Simulation summary

KBC in P-6m2, #187 by r2SCAN (remark: without LO-TO splitting) -> top zone-centre optical mode 987 cm⁻¹
Sn3S4 in C2/m, at 300 K by r2SCAN+rVV10 -> lattice heat conductivity 1.3 W/(m K), isotopically pure κph 1.3 W/(m K), lattice thermal conductivity of a polycrystal with 100 nm grains 1.1 W/(m K), lattice thermal diffusivity (D_lat) 0.82 mm²/s, isochoric heat capacity Cv 1.61 MJ/(m³ K), heat-capacity-weighted phonon–phonon linewidth in per cent of frequency 5.1
In4Bi2S9 in P21/m, #11 by r2SCAN+rVV10 -> 6s-projected electron count per Bi site in the occupied bands 1.9, occupied Bi 6s band centre relative to the VBM -9.78 eV, 6p-projected electron count per Bi site in the occupied bands 2.2, 5s-projected electron count per In site in the occupied bands 0.9, occupied In 5s band centre relative to the VBM -5.90 eV, 5p-projected electron count per In site in the occupied bands 1.5
CeLaN2I in P21/m, #11 by r2SCAN+rVV10 shifted to the HSE06 gap -> static refractive index n(0) 2.41, high-frequency dielectric constant 5.79, index of refraction at 589 nm 2.58, long-wavelength birefringence 0.216, Δn at 589 nm 0.269, Abbe's number 8.2